DFT results

formula; method; remark; W_sep [J/m^2]
trigonal La2O3(01-11) covered by Ir3Si(001); r2SCAN+rVV10; this method failed a lab check: work of separation; 1.54